Computed values

BaAg2ZrS4 in I222, orthorhombic; r²SCAN with spin–orbit coupling; undoped Seebeck coefficient at 600 K in the density-of-states scattering model 827 μV K⁻¹; undoped Seebeck coefficient at 900 K in the density-of-states scattering model 593 μV K⁻¹
orthorhombic Ta2NiSe5; r²SCAN with spin–orbit coupling (remark: The undoped crystal's own electrons and holes change the coefficient by 10 μV/K or more up to 10²⁰ per cm³ at 300 K, up to 10²¹ at 600 K and up to 10²¹ at 900 K, and the second set's often at heavier doping and lower temperature too. Those values, of which some even have their sign reversed, hang on the overlap, and on giving electrons and holes the same relaxation time. r2SCAN can close a real gap); undoped Seebeck coefficient at 600 K in the density-of-states scattering model 14 μV K⁻¹; undoped Seebeck coefficient at 900 K in the density-of-states scattering model 0 μV K⁻¹
As5Te7I in Cm; HSE06 with spin–orbit coupling; undoped Seebeck coefficient at room temperature in the density-of-states scattering model -830 μV K⁻¹; undoped Seebeck coefficient at 600 K in the density-of-states scattering model -439 μV K⁻¹; undoped Seebeck coefficient at 900 K in the density-of-states scattering model -307 μV K⁻¹
CsCuZrSe3 in Cmcm, orthorhombic; HSE06 with spin–orbit coupling; undoped Seebeck coefficient at 600 K in the density-of-states scattering model 646 μV K⁻¹; undoped Seebeck coefficient at 900 K in the density-of-states scattering model 402 μV K⁻¹
Cu2TiS3 in C2/m, monoclinic; r²SCAN with spin–orbit coupling (remark: The undoped crystal's own electrons and holes change the coefficient by 10 μV/K or more up to 10¹⁹ per cm³ at 600 K and up to 10²⁰ at 900 K, and the second set's often at heavier doping and lower temperature too. Those values hang on the gap, and on giving electrons and holes the same relaxation time. r2SCAN usually makes a gap too narrow); undoped Seebeck coefficient at 900 K in the density-of-states scattering model -104 μV K⁻¹
InSbTe3 in P21/m, monoclinic; r²SCAN with spin–orbit coupling (remark: The undoped crystal's own electrons and holes change the coefficient by 10 μV/K or more up to 10²⁰ per cm³ at 300 K, up to 10²¹ at 600 K and up to 10²¹ at 900 K, and the second set's often at heavier doping and lower temperature too. Those values, of which some even have their sign reversed, hang on the overlap, and on giving electrons and holes the same relaxation time. r2SCAN can close a real gap. HSE06 gives these bands no gap); undoped Seebeck coefficient at room temperature in the density-of-states scattering model -37 μV K⁻¹; undoped Seebeck coefficient at 600 K in the density-of-states scattering model -63 μV K⁻¹; undoped Seebeck coefficient at 900 K in the density-of-states scattering model -67 μV K⁻¹
K2PtAs2 in Cmcm, orthorhombic; r²SCAN with spin–orbit coupling (remark: The undoped crystal's own electrons and holes change the coefficient by 10 μV/K or more up to 10¹⁸ per cm³ at 300 K, up to 10²⁰ at 600 K and up to 10²⁰ at 900 K, and the second set's often at heavier doping and lower temperature too. Those values hang on the gap, and on giving electrons and holes the same relaxation time. r2SCAN usually makes a gap too narrow. HSE06 gives these bands a gap of 0.86 eV); undoped Seebeck coefficient at room temperature in the density-of-states scattering model 233 μV K⁻¹; undoped Seebeck coefficient at 600 K in the density-of-states scattering model 198 μV K⁻¹; undoped Seebeck coefficient at 900 K in the density-of-states scattering model 167 μV K⁻¹
MgCd4Se5 in R3m, rhombohedral; HSE06 with spin–orbit coupling; undoped Seebeck coefficient at 900 K in the density-of-states scattering model -923 μV K⁻¹
SrTeSe2 in Pm; r²SCAN with spin–orbit coupling (remark: The undoped crystal's own electrons and holes change the coefficient by 10 μV/K or more up to 10¹⁸ per cm³ at 600 K and up to 10¹⁹ at 900 K, and the second set's often at heavier doping and lower temperature too. Those values, of which some even have their sign reversed, hang on the gap, and on giving electrons and holes the same relaxation time. r2SCAN usually makes a gap too narrow. HSE06 gives these bands a gap of 0.78 eV); undoped Seebeck coefficient at room temperature in the density-of-states scattering model -594 μV K⁻¹; undoped Seebeck coefficient at 600 K in the density-of-states scattering model -318 μV K⁻¹; undoped Seebeck coefficient at 900 K in the density-of-states scattering model -232 μV K⁻¹
La3SbO3 in C2/m, monoclinic; r²SCAN with spin–orbit coupling (remark: The undoped crystal's own electrons and holes change the coefficient by 10 μV/K or more up to 10¹⁸ per cm³ at 900 K, and the second set's often at heavier doping and lower temperature too. Those values hang on the gap, and on giving electrons and holes the same relaxation time. r2SCAN usually makes a gap too narrow. HSE06 gives these bands a gap of 1.26 eV); undoped Seebeck coefficient at 600 K in the density-of-states scattering model 718 μV K⁻¹; undoped Seebeck coefficient at 900 K in the density-of-states scattering model 577 μV K⁻¹
In2MoO6 in P42/mnm, tetragonal; r²SCAN with spin–orbit coupling (remark: The undoped crystal's own electrons and holes change the coefficient by 10 μV/K or more up to 10¹⁸ per cm³ at 900 K, and the second set's often at heavier doping and lower temperature too. Those values hang on the gap, and on giving electrons and holes the same relaxation time. r2SCAN usually makes a gap too narrow. HSE06 gives these bands a gap of 2.32 eV); undoped Seebeck coefficient at 900 K in the density-of-states scattering model -720 μV K⁻¹
SrAg2Se2 in P-3m1, trigonal; r²SCAN with spin–orbit coupling (remark: The undoped crystal's own electrons and holes change the coefficient by 10 μV/K or more up to 10¹⁸ per cm³ at 900 K, and the second set's often at heavier doping and lower temperature too. Those values hang on the gap, and on giving electrons and holes the same relaxation time. r2SCAN usually makes a gap too narrow. HSE06 gives these bands a gap of 1.39 eV); undoped Seebeck coefficient at 600 K in the density-of-states scattering model -792 μV K⁻¹; undoped Seebeck coefficient at 900 K in the density-of-states scattering model -526 μV K⁻¹
ThSiS in I4/mmm, tetragonal; r²SCAN with spin–orbit coupling (remark: The undoped crystal's own electrons and holes change the coefficient by 10 μV/K or more up to 10²¹ per cm³ at 300 K, up to 10²¹ at 600 K and up to 10²¹ at 900 K, and the second set's often at heavier doping and lower temperature too. Those values hang on the overlap, and on giving electrons and holes the same relaxation time. r2SCAN can close a real gap. HSE06 gives these bands no gap); undoped Seebeck coefficient at 600 K in the density-of-states scattering model 40 μV K⁻¹; undoped Seebeck coefficient at 900 K in the density-of-states scattering model 43 μV K⁻¹
BiS2 in P21, monoclinic; HSE06 with spin–orbit coupling; undoped Seebeck coefficient at 600 K in the density-of-states scattering model -753 μV K⁻¹; undoped Seebeck coefficient at 900 K in the density-of-states scattering model -516 μV K⁻¹
hexagonal Na3Bi in P63/mmc, hexagonal; HSE06 with spin–orbit coupling; undoped Seebeck coefficient at 600 K in the density-of-states scattering model -90 μV K⁻¹; undoped Seebeck coefficient at 900 K in the density-of-states scattering model -74 μV K⁻¹
pyrochlore Ca2Sb2O7; HSE06 with spin–orbit coupling; undoped Seebeck coefficient at 900 K in the density-of-states scattering model -759 μV K⁻¹
TiP-type HfAs; r²SCAN with spin–orbit coupling (remark: The undoped crystal's own electrons and holes change the coefficient by 10 μV/K or more up to 10²¹ per cm³ at 300 K, up to 10²¹ at 600 K and up to 10²¹ at 900 K, and the second set's often at heavier doping and lower temperature too. Those values, of which some even have their sign reversed, hang on the overlap, and on giving electrons and holes the same relaxation time. r2SCAN can close a real gap. HSE06 gives these bands no gap); undoped Seebeck coefficient at 900 K in the density-of-states scattering model -5 μV K⁻¹
AgMg2InSe4 in Cm; HSE06 with spin–orbit coupling; undoped Seebeck coefficient at 600 K in the density-of-states scattering model -943 μV K⁻¹; undoped Seebeck coefficient at 900 K in the density-of-states scattering model -625 μV K⁻¹
chalcopyrite InAlAs2 in I-42d, tetragonal; r²SCAN with spin–orbit coupling; undoped Seebeck coefficient at 900 K in the density-of-states scattering model -700 μV K⁻¹
MgPTe3 in C2/m; HSE06 with spin–orbit coupling; undoped Seebeck coefficient at 900 K in the density-of-states scattering model -525 μV K⁻¹
BaCu2GeS4 in P3121, trigonal; r²SCAN with spin–orbit coupling; undoped Seebeck coefficient at 900 K in the density-of-states scattering model -735 μV K⁻¹